Simulation summary

formula, symmetry, functional, result
ScHfIr2, No. 65, mBEEF, unit cell volume (8 atoms) 132.8 Å³
Y2AsO2, Cmce, r²SCAN, cell volume (Z = 8) 759.2 Å³
ZnBe2Te3, No. 119, r2SCAN+rVV10, volume of the unit cell 3785 Å³; number of atoms in the cell 156
La2Ru3Fe3Si4, No. 10, MACE-MPA-0 (machine-learned potential), conventional cell volume 193.6 Å³; number of atoms in the cell 12; volume per atom 16.14 Å³
FeIr7, Fm-3m, r²SCAN, volume of the unit cell 448.9 Å³; number of formula units Z 4
Cs3KTh2S6, No. 12, r2SCAN+rVV10, cell volume V 780.0 Å³; number of formula units Z 2
Ba3MgO4, No. 65, PBEsol+D3, unit cell volume (Z = 2) 289.5 Å³; volume per atom 18.09 Å³
RbPSe6, No. 29, revTPSS, volume of the unit cell (Z = 4) 965.4 Å³
Th6Zn3Ga2Al2Si7, P3m1, r²SCAN, volume of the conventional unit cell (20 atoms) 423.2 Å³
double perovskite Cs2InSbCl6, -, r²SCAN, cell volume 1400 Å³; number of formula units Z 4
Ag2HgSnTe2Se2, No. 5, r2SCAN+rVV10, unit-cell volume (16 atoms) 482.6 Å³; volume per atom 30.16 Å³
Li3Mo4O8, P2, r2SCAN+U, unit-cell volume 164.2 Å³; number of formula units Z 1
K2NbCl6 (potassium hexachloroniobate(IV)), No. 128, r²SCAN, unit cell volume (18 atoms) 496.4 Å³; volume per atom 27.58 Å³
Zr5Fe4Au, No. 123, r²SCAN, unit cell volume (Z = 1) 173.6 Å³
Ba3ZrO5, C2/c, r²SCAN, unit cell volume (Z = 8) 1303 Å³
AsGaY2N4, No. 6, GGA-PBEsol, volume of the unit cell 121.0 Å³; number of atoms in the cell 8; volume per atom 15.12 Å³